Calculated properties

Formula; Space group; Theory; Result
Mg8IrIn2; Immm; r2SCAN meta-GGA; "principal EFG component Vzz at the In site -5.42 ×10²¹ V/m²; asymmetry parameter of the electric field gradient at In 0.12; magnitude of the In quadrupole coupling constant 101 MHz; highest In NQR frequency 16.8 MHz"
Rb2Zn2SbAs; P-6m2; r2SCAN+rVV10; "principal EFG component Vzz at the Rb site -3.89 ×10²¹ V/m²; asymmetry parameter of the electric field gradient at Rb 0.00; magnitude of the Rb quadrupole coupling constant 12.6 MHz; highest Rb NQR frequency 6.28 MHz; principal EFG component Vzz at the Sb site -4.86 ×10²¹ V/m²; asymmetry parameter of the electric field gradient at Sb 0.00"
TlHfTaO6; P4_2nm, No. 102; r2SCAN meta-GGA; "principal EFG component Vzz at the Ta site 12.4 ×10²¹ V/m²; asymmetry parameter of the electric field gradient at Ta 0.14; magnitude of the Ta quadrupole coupling constant 949 MHz; highest Ta NQR frequency 203 MHz"
FeCo2Pt; I4/mmm; r2SCAN meta-GGA; "principal EFG component Vzz at the Fe site -1.69 ×10²¹ V/m²; asymmetry parameter of the electric field gradient at Fe 0.00; asymmetry parameter of the electric field gradient at Co 0.00"
CsCuPuS3; Cmcm, No. 63; r2SCAN+rVV10; "principal EFG component Vzz at the Cs site 7.09 ×10²¹ V/m²; asymmetry parameter of the electric field gradient at Cs 0.72; magnitude of the Cs quadrupole coupling constant 0.588 MHz; highest Cs NQR frequency 0.119 MHz; principal EFG component Vzz at the Cu site -0.51 ×10²¹ V/m²; asymmetry parameter of the electric field gradient at Cu 0.55"
NbVW4Mo2; P-4m2; r2SCAN meta-GGA; "principal EFG component Vzz at the Nb site 0.65 ×10²¹ V/m²; asymmetry parameter of the electric field gradient at Nb 0.00; magnitude of the Nb quadrupole coupling constant 5.06 MHz; highest Nb NQR frequency 0.844 MHz; principal EFG component Vzz at the V site -0.36 ×10²¹ V/m²; asymmetry parameter of the electric field gradient at V 0.00"
C30H28N6NiO4S2; P-1, No. 2; r2SCAN+rVV10; "principal EFG component Vzz at the Ni site -17.0 ×10²¹ V/m²; asymmetry parameter of the electric field gradient at Ni 0.50; magnitude of the Ni quadrupole coupling constant 66.6 MHz; highest Ni NQR frequency 34.6 MHz; principal EFG component Vzz at the S site 18.4 ×10²¹ V/m²; asymmetry parameter of the electric field gradient at S 0.37"
BaIrO3; P63mc; r2SCAN meta-GGA; "principal EFG component Vzz at the Ba site 8.78 ×10²¹ V/m²; asymmetry parameter of the electric field gradient at Ba 0.00; magnitude of the Ba quadrupole coupling constant 50.1 MHz; highest Ba NQR frequency 25.0 MHz; principal EFG component Vzz at the O site -10.4 ×10²¹ V/m²; asymmetry parameter of the electric field gradient at O 0.08"
FeRh2Pt8; C2/m, No. 12; r2SCAN meta-GGA; "principal EFG component Vzz at the Fe site -0.61 ×10²¹ V/m²; principal EFG component Vzz at the Rh site -1.03 ×10²¹ V/m²"
Ti4Ge2CN; P-3m1, No. 164; r2SCAN meta-GGA; principal EFG component Vzz at the N site 0.03 ×10²¹ V/m²
ordered BaPt3Ga0.5Al0.5; R-3m, No. 166; r2SCAN meta-GGA; "principal EFG component Vzz at the Ba site -6.64 ×10²¹ V/m²; asymmetry parameter of the electric field gradient at Ba 0.00; magnitude of the Ba quadrupole coupling constant 37.9 MHz; highest Ba NQR frequency 19.0 MHz; principal EFG component Vzz at the Ga site 14.4 ×10²¹ V/m²; asymmetry parameter of the electric field gradient at Ga 0.00"
AgPbMgCl5; C2/c, No. 15; r2SCAN+rVV10; "principal EFG component Vzz at the Ag site 6.94 ×10²¹ V/m²; asymmetry parameter of the electric field gradient at Ag 0.24; principal EFG component Vzz at the Pb site 21.0 ×10²¹ V/m²; asymmetry parameter of the electric field gradient at Pb 0.31; principal EFG component Vzz at the Mg site 1.66 ×10²¹ V/m²; asymmetry parameter of the electric field gradient at Mg 0.90"
Ni2ZnAl2; P4/mbm, No. 127; r2SCAN meta-GGA; "principal EFG component Vzz at the Ni site 1.44 ×10²¹ V/m²; asymmetry parameter of the electric field gradient at Ni 0.13; magnitude of the Ni quadrupole coupling constant 5.64 MHz; highest Ni NQR frequency 2.83 MHz; principal EFG component Vzz at the Zn site 8.50 ×10²¹ V/m²; asymmetry parameter of the electric field gradient at Zn 0.00"
Mg6AgGa2; C2/m, No. 12; r2SCAN meta-GGA; "principal EFG component Vzz at the Ag site 1.68 ×10²¹ V/m²; asymmetry parameter of the electric field gradient at Ag 0.03; principal EFG component Vzz at the Ga site 1.24 ×10²¹ V/m²; asymmetry parameter of the electric field gradient at Ga 0.28; magnitude of the Ga quadrupole coupling constant 5.13 MHz; highest Ga NQR frequency 2.60 MHz"
Sr3Pd6As4P2; Immm, No. 71; r2SCAN meta-GGA; "principal EFG component Vzz at the As site 15.9 ×10²¹ V/m²; asymmetry parameter of the electric field gradient at As 0.07; magnitude of the As quadrupole coupling constant 120 MHz; highest As NQR frequency 59.8 MHz; principal EFG component Vzz at the P site 3.58 ×10²¹ V/m²; asymmetry parameter of the electric field gradient at P 0.45"
Rb3NdBi2S6; C2/m; r2SCAN+rVV10; "principal EFG component Vzz at the Bi site -0.97 ×10²¹ V/m²; asymmetry parameter of the electric field gradient at Bi 0.08; magnitude of the Bi quadrupole coupling constant 9.95 MHz; highest Bi NQR frequency 1.66 MHz"
CaLaAu2Sb2; P63/mmc; r2SCAN+rVV10; "principal EFG component Vzz at the Ca site 0.29 ×10²¹ V/m²; asymmetry parameter of the electric field gradient at Ca 0.00; magnitude of the Ca quadrupole coupling constant 0.288 MHz; highest Ca NQR frequency 0.062 MHz; principal EFG component Vzz at the La site 4.71 ×10²¹ V/m²; asymmetry parameter of the electric field gradient at La 0.00"
Y2ScPdGa3Ge2; Amm2, No. 38; r2SCAN meta-GGA; "principal EFG component Vzz at the Y site -1.19 ×10²¹ V/m²; asymmetry parameter of the electric field gradient at Y 0.34; principal EFG component Vzz at the Sc site -1.01 ×10²¹ V/m²; asymmetry parameter of the electric field gradient at Sc 0.37; magnitude of the Sc quadrupole coupling constant 5.35 MHz; highest Sc NQR frequency 1.13 MHz"
Na4H3Cl; R-3m, No. 166; r2SCAN meta-GGA; "principal EFG component Vzz at the Cl site 4.28 ×10²¹ V/m²; asymmetry parameter of the electric field gradient at Cl 0.00; magnitude of the Cl quadrupole coupling constant 8.46 MHz; highest Cl NQR frequency 4.23 MHz"
Pd2Ag5; C2/c, No. 15; r2SCAN meta-GGA; "principal EFG component Vzz at the Pd site -0.87 ×10²¹ V/m²; asymmetry parameter of the electric field gradient at Pd 0.94; magnitude of the Pd quadrupole coupling constant 13.9 MHz; highest Pd NQR frequency 3.71 MHz"
Ca2IrPd3Ge4; P-4m2, No. 115; r2SCAN meta-GGA; "principal EFG component Vzz at the Ca site 0.70 ×10²¹ V/m²; asymmetry parameter of the electric field gradient at Ca 0.40; magnitude of the Ca quadrupole coupling constant 0.692 MHz; highest Ca NQR frequency 0.146 MHz"
ZnMn4N3; P6_3/mmc, No. 194; r2SCAN meta-GGA; "principal EFG component Vzz at the Zn site -5.79 ×10²¹ V/m²; asymmetry parameter of the electric field gradient at Zn 0.04; magnitude of the Zn quadrupole coupling constant 17.1 MHz; highest Zn NQR frequency 5.12 MHz"
ordered Ba0.5Ca0.5Ag2In; R-3m, No. 166; r2SCAN meta-GGA; "principal EFG component Vzz at the Ba site -7.51 ×10²¹ V/m²; asymmetry parameter of the electric field gradient at Ba 0.00; magnitude of the Ba quadrupole coupling constant 42.9 MHz; highest Ba NQR frequency 21.4 MHz; principal EFG component Vzz at the Ca site -1.11 ×10²¹ V/m²; asymmetry parameter of the electric field gradient at Ca 0.00"
CsRbMgSn; Amm2, No. 38; r2SCAN meta-GGA; "principal EFG component Vzz at the Cs site -4.70 ×10²¹ V/m²; asymmetry parameter of the electric field gradient at Cs 0.25; magnitude of the Cs quadrupole coupling constant 0.390 MHz; highest Cs NQR frequency 0.083 MHz; principal EFG component Vzz at the Rb site -2.48 ×10²¹ V/m²; asymmetry parameter of the electric field gradient at Rb 0.29"